{"formula": "Ni15O16", "sg": "R-3m", "xc": "r²SCAN+U", "plasma energy [eV]": 1.03, "rms band velocity at the Fermi level [×10⁵ m/s]": 1.46, "ρ0λ product [×10⁻¹⁶ Ω m²]": 73.8, "smallest intraband plasma frequency [eV]": 0.99, "largest principal plasma frequency [eV]": 1.09, "resistivity–mean free path product along the best axis [×10⁻¹⁶ Ω m²]": 64.4}
{"formula": "NbCr", "sg": "No. 221", "xc": "r2SCAN", "plasma energy [eV]": 7.02, "rms band velocity at the Fermi level [×10⁵ m/s]": 5.44, "ρ0λ product [×10⁻¹⁶ Ω m²]": 5.94, "transport spin polarization Pt [%]": -38}
{"formula": "Ba5Mg4Zn4", "sg": "I4/m", "xc": "r2SCAN", "plasma energy [eV]": 2.29, "rms band velocity at the Fermi level [×10⁵ m/s]": 2.89, "ρ0λ product [×10⁻¹⁶ Ω m²]": 29.6, "smallest intraband plasma frequency [eV]": 1.80, "largest principal plasma frequency [eV]": 3.03, "resistivity–mean free path product along the best axis [×10⁻¹⁶ Ω m²]": 17.3}
{"formula": "La4GeSbTe2", "sg": "No. 10", "xc": "r²SCAN+rVV10", "plasma energy [eV]": 3.05, "rms band velocity at the Fermi level [×10⁵ m/s]": 6.34, "ρ0λ product [×10⁻¹⁶ Ω m²]": 33.6, "smallest intraband plasma frequency [eV]": 2.98, "largest principal plasma frequency [eV]": 3.10, "resistivity–mean free path product along the best axis [×10⁻¹⁶ Ω m²]": 32.7}